DFT results

Formula; Symmetry; Functional; Result
cubic Y₃Cu₃Sb₄; #220; r2SCAN shifted to the HSE06 gap; "n(0) 4.57; clamped-ion dielectric permittivity ε(∞) 20.8; refractive index at a wavelength of 589 nm 5.16; energy at which direct absorption first reaches 1 per micrometre 0.81 eV; calculated excess of the optical onset over the energy gap 0.18 eV; energy at which direct absorption first reaches 10 per micrometre 1.41 eV"
rhombohedral Fr₄CdBi₂; #166; r2SCAN+rVV10 shifted to the HSE06 gap; "n(0) 2.61; clamped-ion dielectric permittivity ε(∞) 6.79; refractive index at a wavelength of 589 nm 3.59; zero-frequency electronic birefringence Δn(0) 0.442; optical anisotropy Δn (589 nm) 1.706; energy at which direct absorption first reaches 1 per micrometre 1.37 eV"
cubic CsPbCl₃; -; r2SCAN shifted to the HSE06 gap+SOC; "n(0) 2.00; clamped-ion dielectric permittivity ε(∞) 4.00; refractive index at a wavelength of 589 nm 2.13; energy at which direct absorption first reaches 1 per micrometre 1.50 eV; calculated excess of the optical onset over the energy gap 0.12 eV; energy at which direct absorption first reaches 10 per micrometre 3.04 eV"
hexagonal Te₂Se; #186; r2SCAN+rVV10 shifted to the HSE06 gap; "n(0) 5.36; clamped-ion dielectric permittivity ε(∞) 28.8; refractive index at a wavelength of 589 nm 6.61; zero-frequency electronic birefringence Δn(0) 0.390; optical anisotropy Δn (589 nm) 2.568; energy at which direct absorption first reaches 1 per micrometre 0.87 eV"